DFT results

Task: estimate the PBEsol result for Si3P4 (P63/m).
Answer: volume 21.2 Å³ per atom

Q: What does r²SCAN give for PtRh2Mg6 (P-3m1, No. 164)?
A: The volume is 16.6 Å³ per atom.

Q: What does r²SCAN give for CuGe12Si16P3 (P1, No. 1)?
A: The volume is 20.7 Å³ per atom.

Task: estimate the r²SCAN result for Sn2Pt3Ge2 (C2/m, No. 12).
Answer: volume 19.8 Å³ per atom

Task: estimate the r²SCAN result for HgSc4Sb4S (R3m).
Answer: volume 33.9 Å³ per atom

Q: What does r²SCAN give for BaPd8As4 (I4/m)?
A: The volume is 18.7 Å³ per atom.

Q: What does r²SCAN give for TmZrSb (I4/mmm)?
A: The volume is 24.7 Å³ per atom.

Task: estimate the r²SCAN+U+rVV10 result for MnGe2F6 (C2/c, No. 15).
Answer: volume 15.6 Å³ per atom